1. B$_{3}$N$_{2}$P (C222, No. 21), at a pressure of 3 GPa: DFT-PBEsol lowest zone-center optical phonon frequency (negative if imaginary) 361.3 cm^-1, average κ$_{L}$ at 300 K 115.4 W/m·K, Tr(κ$_{L}$)/3 at 300 K with zero isotopic mass variance 123.3 W/m·K
2. BaMg2SbBi (P3m1): PET-OMAD-S (machine-learned potential) lowest zone-center optical phonon frequency (negative if imaginary) 59.09 cm^-1, average κ$_{L}$ at 300 K 3.181 W/m·K, 300 K lattice thermal conductivity (LTC) transverse to the c axis 3.306 W/m·K, κ$_{ph}$ ∥ c at 300 K 2.932 W/m·K, Tr(κ$_{L}$)/3 at 300 K with zero isotopic mass variance 3.211 W/m·K
3. MoSi2-type Ti2Pd (I4/mmm), +1.5% biaxial strain in the (110) plane, other dimensions held: DFT-HSE06 lowest zone-center optical phonon frequency (negative if imaginary) 136.3 cm^-1
4. TaWSiC3 (P3m1): DFT-r2SCAN lowest zone-center optical phonon frequency (negative if imaginary) 79.25 cm^-1
5. α-GeS, [001] axis strained by +1.6%, remaining dimensions unchanged: DFT (LDA) (remark: doubtful: it relaxed to a cell whose proportions differ from the given one's by over 8%) lowest zone-center optical phonon frequency (negative if imaginary) 54.40 cm^-1
6. NbW$_{4}$Mo intermetallic (P3m1, No. 156): PET-OMat-S (machine-learned potential) lowest zone-center optical phonon frequency (negative if imaginary) 148.9 cm^-1
7. In3B2P4Sb (R3m): PET-OMat-S (machine-learned potential) lowest zone-center optical phonon frequency (negative if imaginary) 15.83 cm^-1
8. Pb$_{2}$Sn$_{2}$SeTe$_{3}$ (R3m, No. 160), biaxially strained by -1% in the (0001) plane: DFT-PBEsol lowest zone-center optical phonon frequency (negative if imaginary) 41.45 cm^-1
9. Mg$_{3}$Y intermetallic (Pm$\bar{3}$m, No. 221): DFT-r2SCAN lowest zone-center optical phonon frequency (negative if imaginary) 160.7 cm^-1
10. AuAl$_{4}$Si (gold aluminum silicide) (P4/mmm, No. 123): DFT-PBEsol lowest zone-center optical phonon frequency (negative if imaginary) 122.7 cm^-1
11. CuNbO3 (C2/m), +2% biaxial strain in the (001) plane, other dimensions held: DFT-PBEsol lowest zone-center optical phonon frequency (negative if imaginary) 39.23 cm^-1
12. Y$_{6}$Cu$_{2}$AlIn$_{3}$ intermetallic (I4mm, No. 107): DFT-PBEsol lowest zone-center optical phonon frequency (negative if imaginary) 44.83 cm^-1
13. Li$_{2}$CrOF$_{5}$ (Cm, No. 8): PET-OMat-S (machine-learned potential) lowest zone-center optical phonon frequency (negative if imaginary) 99.49 cm^-1
14. W$_{2}$Cr$_{3}$Si (tungsten chromium silicide) (Amm2, No. 38): DFT-r2SCAN lowest zone-center optical phonon frequency (negative if imaginary) 157.5 cm^-1
15. Ge3Si11 (R3m), +2.4% uniaxial strain along [1-100], other dimensions held: PET-OMat-S (machine-learned potential) lowest zone-center optical phonon frequency (negative if imaginary) 53.31 cm^-1
16. BeCdSn$_{2}$As$_{4}$ (beryllium cadmium tin arsenide) (I$\bar{4}$, No. 82): DFT-PBEsol lowest zone-center optical phonon frequency (negative if imaginary) 57.28 cm^-1
17. TaNbCo$_{3}$Cu intermetallic (R3m, No. 160), biaxially strained by +1.5% in the (0001) plane: DFT-PBEsol lowest zone-center optical phonon frequency (negative if imaginary) -83.70 cm^-1
18. WFeCoSi (F-43m): DFT-HSE06 lowest zone-center optical phonon frequency (negative if imaginary) 186.8 cm^-1
19. PtGeTe (Pca2$_{1}$, No. 29): DFT-PBEsol lowest zone-center optical phonon frequency (negative if imaginary) 84.77 cm^-1
20. NbMo5 (Cmmm): DFT-PBEsol lowest zone-center optical phonon frequency (negative if imaginary) 170.3 cm^-1, electron-phonon coupling constant λ 0.315, 300 K electron mean free path 14.78 nm
21. MgGeTe2 (R-3m): DFT-PBEsol lowest zone-center optical phonon frequency (negative if imaginary) 71.38 cm^-1
22. HgCd$_{4}$SeTe$_{4}$ (R3m, No. 160): DFT-r2SCAN lowest zone-center optical phonon frequency (negative if imaginary) 17.84 cm^-1
23. ZrSiC$_{2}$ (Pmn2$_{1}$, No. 31): PET-MAD-S 1.6 (machine-learned potential) lowest zone-center optical phonon frequency (negative if imaginary) 137.0 cm^-1
24. CsKAl$_{2}$Pb$_{2}$ intermetallic (P4mm, No. 99), at the lattice parameters of CsKIn$_{2}$Pb$_{2}$: DFT-r2SCAN lowest zone-center optical phonon frequency (negative if imaginary) 35.04 cm^-1